compound  symmetry  system  functional  intrinsic electron–polar-phonon scattering rate at 900 K [per ps]  Seebeck coefficient calculated with AMSET at 900 K and an electron concentration of 10¹⁹ cm⁻³ [uV/K]
orthorhombic CsSn$_{3}$BiSb$_{2}$  #62  temperature: 900, bands: hse06, carriers: electrons, doping: 19  AMSET without the carriers' screening of phonons (r2SCAN's bands fitted to HSE06's, with spin-orbit coupling)  104.1  -402